First-principles data

Q: What does r2SCAN give for hexagonal Gd-Pd-In compound GdPdIn in P-62m, hexagonal?
A: The energy above hull (E_hull) is 0.0 meV/atom, the cohesive energy (E_coh) is 4.37 eV/atom, the N(EF) is 0.54 per eV per atom, the Sommerfeld parameter γ from the bare DOS at EF is 3.81 mJ/(mol K²) and the theoretical density is 9.44 g/cm^3.

Q: What does r2SCAN give for tetragonal Ca-Mn-Ga compound CaMnGa3 in I-4m2, tetragonal?
A: The energy above hull (E_hull) is 28 meV/atom, the cohesive energy (E_coh) is 3.19 eV/atom, the N(EF) is 0.28 per eV per atom, the Sommerfeld parameter γ from the bare DOS at EF is 3.25 mJ/(mol K²) and the theoretical density is 5.24 g/cm^3.

Q: What does r2SCAN give for trigonal NiPd2Sb6 (nickel palladium antimonide) in P-31m, trigonal?
A: The energy above hull (E_hull) is 73 meV/atom, the cohesive energy (E_coh) is 3.35 eV/atom, the N(EF) is 0.37 per eV per atom, the Sommerfeld parameter γ from the bare DOS at EF is 7.83 mJ/(mol K²), the theoretical density is 7.98 g/cm^3 and the formation energy per atom including spin-orbit coupling is -0.218 eV/atom.

Q: What does r2SCAN give for cubic Ca-Y-Zn-Ga compound CaYZnGa in F-43m, cubic?
A: The energy above hull (E_hull) is 53 meV/atom, the cohesive energy (E_coh) is 3.09 eV/atom, the N(EF) is 0.38 per eV per atom, the Sommerfeld parameter γ from the bare DOS at EF is 3.60 mJ/(mol K²) and the theoretical density is 4.72 g/cm^3.

Task: estimate the r2SCAN result for Ti3Te in Pm-3m.
Answer: energy above hull (E_hull) 114 meV/atom, cohesive energy (E_coh) 4.41 eV/atom, N(EF) 0.87 per eV per atom, Sommerfeld parameter γ from the bare DOS at EF 8.20 mJ/(mol K²), theoretical density 6.36 g/cm^3 and formation energy per atom including spin-orbit coupling -0.322 eV/atom

Q: What does r2SCAN give for tetragonal Sc-Ni-Pt compound Sc2NiPt in P4/mmm, tetragonal?
A: The energy above hull (E_hull) is 17 meV/atom, the cohesive energy (E_coh) is 5.49 eV/atom, the N(EF) is 0.60 per eV per atom, the Sommerfeld parameter γ from the bare DOS at EF is 5.68 mJ/(mol K²), the theoretical density is 8.55 g/cm^3 and the formation energy per atom including spin-orbit coupling is -0.876 eV/atom.

Q: What does r2SCAN give for YNiPdGe2 in I-4m2?
A: The energy above hull (E_hull) is 35 meV/atom, the cohesive energy (E_coh) is 4.87 eV/atom, the N(EF) is 0.58 per eV per atom, the Sommerfeld parameter γ from the bare DOS at EF is 6.80 mJ/(mol K²) and the theoretical density is 7.74 g/cm^3.

Task: estimate the r²SCAN+rVV10 result for monoclinic RbNiNpSe3 (rubidium nickel neptunium selenide) in P2_1/m, monoclinic.
Answer: energy above hull (E_hull) 30 meV/atom, cohesive energy (E_coh) 4.41 eV/atom, N(EF) 0.27 per eV per atom, Sommerfeld parameter γ from the bare DOS at EF 3.78 mJ/(mol K²), theoretical density 5.93 g/cm^3 and formation energy per atom including spin-orbit coupling -1.268 eV/atom

Task: estimate the r2SCAN result for cubic Zr in Fm-3m, cubic.
Answer: energy above hull (E_hull) 70 meV/atom, cohesive energy (E_coh) 5.62 eV/atom, N(EF) 1.43 per eV per atom, Sommerfeld parameter γ from the bare DOS at EF 3.37 mJ/(mol K²) and theoretical density 6.49 g/cm^3
In experiments on Zr (P63/mmc), the Sommerfeld coefficient is 2.91 mJ/(mol K²). In experiments on Zr (hcp, P63/mmc), the cohesive energy is 146 kcal/mol (heat of sublimation). In experiments on Zr (α, hcp, P63/mmc), the density is 6.5 g/cm³ (298 K).

Task: estimate the r2SCAN result for LaPd4In6 in P-6m2.
Answer: energy above hull (E_hull) 18 meV/atom, cohesive energy (E_coh) 3.79 eV/atom, N(EF) 0.37 per eV per atom, Sommerfeld parameter γ from the bare DOS at EF 9.6 mJ/(mol K²) and theoretical density 9.04 g/cm^3

Q: What does r2SCAN give for tetragonal Hf-Co-Zn compound Hf4CoZn3 in P4/mmm, tetragonal?
A: The energy above hull (E_hull) is 23 meV/atom, the cohesive energy (E_coh) is 4.59 eV/atom, the N(EF) is 0.67 per eV per atom, the Sommerfeld parameter γ from the bare DOS at EF is 12.56 mJ/(mol K²), the theoretical density is 11.67 g/cm^3 and the formation energy per atom including spin-orbit coupling is -0.267 eV/atom.

Q: What does r2SCAN give for MnP-type RuAs?
A: The energy above hull (E_hull) is 32 meV/atom, the cohesive energy (E_coh) is 4.89 eV/atom, the N(EF) is 0.17 per eV per atom, the Sommerfeld parameter γ from the bare DOS at EF is 0.82 mJ/(mol K²) and the theoretical density is 9.60 g/cm^3.

Q: What does r²SCAN+rVV10 give for tetragonal Ca-Sc-Bi compound CaScBi in P4/nmm, tetragonal?
A: The energy above hull (E_hull) is 38 meV/atom, the cohesive energy (E_coh) is 3.79 eV/atom, the N(EF) is 0.69 per eV per atom, the Sommerfeld parameter γ from the bare DOS at EF is 4.92 mJ/(mol K²), the theoretical density is 5.74 g/cm^3 and the formation energy per atom including spin-orbit coupling is -0.772 eV/atom.

Q: What does r2SCAN give for monoclinic Pd-Pt-Au compound Pd4Pt2Au in C2/m, monoclinic?
A: The energy above hull (E_hull) is 25 meV/atom, the cohesive energy (E_coh) is 4.49 eV/atom, the N(EF) is 1.45 per eV per atom, the Sommerfeld parameter γ from the bare DOS at EF is 23.94 mJ/(mol K²), the theoretical density is 15.64 g/cm^3 and the formation energy per atom including spin-orbit coupling is -0.044 eV/atom.

Task: estimate the r²SCAN+rVV10 result for orthorhombic Ag2CuAuO4 (silver copper gold oxide) in Immm, orthorhombic.
Answer: energy above hull (E_hull) 118 meV/atom, cohesive energy (E_coh) 3.49 eV/atom, N(EF) 0.07 per eV per atom, Sommerfeld parameter γ from the bare DOS at EF 1.44 mJ/(mol K²), theoretical density 8.04 g/cm^3 and formation energy per atom including spin-orbit coupling -0.289 eV/atom

Task: estimate the r2SCAN result for orthorhombic Ba-Mg-Zn compound BaMgZn2 in Pnma, orthorhombic.
Answer: energy above hull (E_hull) 31 meV/atom, cohesive energy (E_coh) 1.84 eV/atom, N(EF) 0.49 per eV per atom, Sommerfeld parameter γ from the bare DOS at EF 4.60 mJ/(mol K²) and theoretical density 4.51 g/cm^3

Task: estimate the r2SCAN result for Sr3Pd8Bi in R3m.
Answer: energy above hull (E_hull) 55 meV/atom, cohesive energy (E_coh) 3.90 eV/atom, N(EF) 0.61 per eV per atom, Sommerfeld parameter γ from the bare DOS at EF 17.2 mJ/(mol K²), theoretical density 9.14 g/cm^3 and formation energy per atom including spin-orbit coupling -0.523 eV/atom

Task: estimate the r2SCAN result for orthorhombic NiInHfSe3 (nickel indium hafnium selenide) in Cmcm, orthorhombic.
Answer: energy above hull (E_hull) 117 meV/atom, cohesive energy (E_coh) 4.39 eV/atom, N(EF) 0.27 per eV per atom, Sommerfeld parameter γ from the bare DOS at EF 3.84 mJ/(mol K²), theoretical density 7.20 g/cm^3 and formation energy per atom including spin-orbit coupling -0.883 eV/atom

Q: What does r2SCAN give for TiV3Mn4 in Pmmm?
A: The energy above hull (E_hull) is 8 meV/atom, the cohesive energy (E_coh) is 4.15 eV/atom, the N(EF) is 0.51 per eV per atom, the Sommerfeld parameter γ from the bare DOS at EF is 9.68 mJ/(mol K²) and the theoretical density is 6.60 g/cm^3.

Q: What does r2SCAN give for orthorhombic TaNb2Ge6 (tantalum niobium germanide) in C222, orthorhombic?
A: The energy above hull (E_hull) is 8 meV/atom, the cohesive energy (E_coh) is 5.18 eV/atom, the N(EF) is 0.45 per eV per atom, the Sommerfeld parameter γ from the bare DOS at EF is 9.45 mJ/(mol K²), the theoretical density is 9.19 g/cm^3 and the formation energy per atom including spin-orbit coupling is -0.285 eV/atom.

Q: What does r2SCAN give for tetragonal OsRuPr2P2O2 in P-4m2, tetragonal (remark: 4f levels left out)?
A: The energy above hull (E_hull) is 0.0 meV/atom, the N(EF) is 0.23 per eV per atom, the Sommerfeld parameter γ from the bare DOS at EF is 4.40 mJ/(mol K²), the theoretical density is 8.09 g/cm^3 and the formation energy per atom including spin-orbit coupling is -2.070 eV/atom.

Task: estimate the r2SCAN result for orthorhombic Y-Ni compound Y2Ni in Pnma, orthorhombic.
Answer: energy above hull (E_hull) 26 meV/atom, cohesive energy (E_coh) 4.53 eV/atom, N(EF) 1.07 per eV per atom, Sommerfeld parameter γ from the bare DOS at EF 7.56 mJ/(mol K²) and theoretical density 5.54 g/cm^3

Task: estimate the r2SCAN result for SrAg3Ga9 in C2/m.
Answer: energy above hull (E_hull) 114 meV/atom, cohesive energy (E_coh) 2.84 eV/atom, N(EF) 0.31 per eV per atom, Sommerfeld parameter γ from the bare DOS at EF 9.6 mJ/(mol K²) and theoretical density 7.03 g/cm^3

Task: estimate the r2SCAN result for orthorhombic Ca-Mg-Sn compound Ca3MgSn in Cmcm, orthorhombic.
Answer: energy above hull (E_hull) 102 meV/atom, cohesive energy (E_coh) 2.64 eV/atom, N(EF) 0.45 per eV per atom, Sommerfeld parameter γ from the bare DOS at EF 5.35 mJ/(mol K²), theoretical density 2.87 g/cm^3 and formation energy per atom including spin-orbit coupling -0.397 eV/atom

Q: What does r2SCAN give for Ca3Ni4Ga2 in C2/m?
A: The energy above hull (E_hull) is 0.0 meV/atom, the cohesive energy (E_coh) is 3.76 eV/atom, the N(EF) is 0.54 per eV per atom, the Sommerfeld parameter γ from the bare DOS at EF is 11.43 mJ/(mol K²) and the theoretical density is 4.94 g/cm^3.

Q: What does r²SCAN+U give for NiMn3(PO4)4 in Pm?
A: The energy above hull (E_hull) is 40 meV/atom, the N(EF) is 0.13 per eV per atom, the Sommerfeld parameter γ from the bare DOS at EF is 7.4 mJ/(mol K²) and the theoretical density is 3.78 g/cm^3.

Task: estimate the r2SCAN result for orthorhombic Co5GaB2 (cobalt gallium boride) in Immm, orthorhombic.
Answer: energy above hull (E_hull) 76 meV/atom, cohesive energy (E_coh) 4.97 eV/atom, N(EF) 0.44 per eV per atom, Sommerfeld parameter γ from the bare DOS at EF 8.40 mJ/(mol K²) and theoretical density 8.13 g/cm^3

Task: estimate the r2SCAN result for RuCuZnGa in Pmmm.
Answer: energy above hull (E_hull) 19 meV/atom, cohesive energy (E_coh) 3.84 eV/atom, N(EF) 0.35 per eV per atom, Sommerfeld parameter γ from the bare DOS at EF 3.28 mJ/(mol K²) and theoretical density 9.51 g/cm^3

Q: What does r²SCAN+rVV10 give for rhombohedral K8PaO6 (potassium protactinium oxide) in R-3, rhombohedral?
A: The energy above hull (E_hull) is 0.0 meV/atom, the cohesive energy (E_coh) is 4.03 eV/atom, the N(EF) is 0.11 per eV per atom, the Sommerfeld parameter γ from the bare DOS at EF is 3.9 mJ/(mol K²), the theoretical density is 2.69 g/cm^3 and the formation energy per atom including spin-orbit coupling is -1.948 eV/atom.

Task: estimate the r2SCAN result for hexagonal Zr-Co-Bi compound Zr6CoBi2 in P-62m, hexagonal.
Answer: energy above hull (E_hull) 0.0 meV/atom, cohesive energy (E_coh) 5.22 eV/atom, N(EF) 0.66 per eV per atom, Sommerfeld parameter γ from the bare DOS at EF 13.86 mJ/(mol K²), theoretical density 8.57 g/cm^3 and formation energy per atom including spin-orbit coupling -0.375 eV/atom

Q: What does r2SCAN give for monoclinic Pr14C14Cl9 in Pc, monoclinic?
A: The energy above hull (E_hull) is 0.0 meV/atom, the N(EF) is 0.28 per eV per atom, the Sommerfeld parameter γ from the bare DOS at EF is 24.4 mJ/(mol K²) and the theoretical density is 5.33 g/cm^3.

Task: estimate the r2SCAN result for orthorhombic Mg-Pd compound MgPd3 in Pmmn, orthorhombic.
Answer: energy above hull (E_hull) 14 meV/atom, cohesive energy (E_coh) 3.96 eV/atom, N(EF) 0.60 per eV per atom, Sommerfeld parameter γ from the bare DOS at EF 5.64 mJ/(mol K²) and theoretical density 9.34 g/cm^3